Simulation summary

* La3Ni3Si7 (space group Amm2, #38): r²SCAN energy above the ground-state hull 0.0 meV per atom, cohesive energy 5.27 eV/atom, N(EF) 0.29 per eV per atom, bare Sommerfeld coefficient 9.0 mJ/(mol K²), crystal density 5.75 g/cm3
* NpB2 (space group P6/mmm, #191): r²SCAN energy above the ground-state hull 0.0 meV per atom, cohesive energy 6.13 eV/atom, N(EF) 0.59 per eV per atom, bare Sommerfeld coefficient 4.17 mJ/(mol K²), crystal density 12.37 g/cm3, ΔEf with SOC -0.574 eV/atom; vs experimental value: density 12.47 g/cm³ (hexagonal, theoretical density from lattice)
* ScFeRh2 (space group P4/mmm, #123): r²SCAN energy above the ground-state hull 35 meV per atom, cohesive energy 5.51 eV/atom, N(EF) 0.39 per eV per atom, bare Sommerfeld coefficient 3.72 mJ/(mol K²), crystal density 8.61 g/cm3
* Ba3Ag2Sn4 (space group C2/m): r²SCAN energy above the ground-state hull 14 meV per atom, cohesive energy 3.39 eV/atom, N(EF) 0.60 per eV per atom, bare Sommerfeld coefficient 12.69 mJ/(mol K²), crystal density 6.01 g/cm3, ΔEf with SOC -0.624 eV/atom
* CaCu2GaAl (space group P4/nmm): r²SCAN energy above the ground-state hull 97 meV per atom, cohesive energy 3.54 eV/atom, N(EF) 0.43 per eV per atom, bare Sommerfeld coefficient 5.10 mJ/(mol K²), crystal density 4.96 g/cm3
* ScRhPt2 (space group P4/mmm, #123): r²SCAN energy above the ground-state hull 0.0 meV per atom, cohesive energy 6.19 eV/atom, N(EF) 0.77 per eV per atom, bare Sommerfeld coefficient 7.28 mJ/(mol K²), crystal density 14.51 g/cm3, ΔEf with SOC -0.966 eV/atom
* Mg3Zn2As4 (space group C2/m, #12): r²SCAN energy above the ground-state hull 113 meV per atom, cohesive energy 2.61 eV/atom, N(EF) 0.16 per eV per atom, bare Sommerfeld coefficient 3.33 mJ/(mol K²), crystal density 4.66 g/cm3
* Sr6Pd3Zn (space group P21/m, #11): r²SCAN energy above the ground-state hull 68 meV per atom, cohesive energy 2.85 eV/atom, N(EF) 0.51 per eV per atom, bare Sommerfeld coefficient 12.0 mJ/(mol K²), crystal density 4.35 g/cm3
* La4YTe7 (space group Cm, #8): r²SCAN+rVV10 energy above the ground-state hull 31 meV per atom, cohesive energy 5.04 eV/atom, N(EF) 0.17 per eV per atom, bare Sommerfeld coefficient 4.7 mJ/(mol K²), crystal density 6.01 g/cm3, ΔEf with SOC -1.803 eV/atom
* FeCo2Al4 (space group I4/mmm, #139): r²SCAN energy above the ground-state hull 90 meV per atom, cohesive energy 4.39 eV/atom, N(EF) 0.22 per eV per atom, bare Sommerfeld coefficient 3.57 mJ/(mol K²), crystal density 5.12 g/cm3
* BaMnZnP (space group P4/nmm, #129): r²SCAN+rVV10 energy above the ground-state hull 129 meV per atom, cohesive energy 3.38 eV/atom, N(EF) 0.44 per eV per atom, bare Sommerfeld coefficient 4.12 mJ/(mol K²), crystal density 5.03 g/cm3
* TiNbPdAl (space group P4mm, #99): r²SCAN energy above the ground-state hull 60 meV per atom, cohesive energy 5.18 eV/atom, N(EF) 0.40 per eV per atom, bare Sommerfeld coefficient 3.76 mJ/(mol K²), crystal density 7.10 g/cm3
* OsOCl4 (space group I4/m): r²SCAN+rVV10 energy above the ground-state hull 0.0 meV per atom, cohesive energy 3.51 eV/atom, N(EF) 0.11 per eV per atom, bare Sommerfeld coefficient 1.56 mJ/(mol K²), crystal density 4.46 g/cm3, ΔEf with SOC -0.734 eV/atom
* VMoPt6 (space group C2/m): r²SCAN energy above the ground-state hull 11 meV per atom, cohesive energy 5.96 eV/atom, N(EF) 0.53 per eV per atom, bare Sommerfeld coefficient 10.00 mJ/(mol K²), crystal density 18.22 g/cm3, ΔEf with SOC -0.392 eV/atom
* LiRhCd2 (space group Fm-3m): r²SCAN energy above the ground-state hull 0.0 meV per atom, cohesive energy 2.58 eV/atom, N(EF) 0.33 per eV per atom, bare Sommerfeld coefficient 3.12 mJ/(mol K²), crystal density 8.41 g/cm3
* SrIrSb (space group C2/m, #12): r²SCAN+rVV10 energy above the ground-state hull 107 meV per atom, cohesive energy 4.80 eV/atom, N(EF) 0.29 per eV per atom, bare Sommerfeld coefficient 2.04 mJ/(mol K²), crystal density 8.54 g/cm3, ΔEf with SOC -0.670 eV/atom